We ran PBE+D3(BJ) on Be2Li2CTe [#99] and found that its volume of the unit cell (Z = 1) is 73.66 Å³. When TlBr2I [#194] is calculated with AM05, the volume of the unit cell is 401.6 Å³ and the number of formula units Z is 2.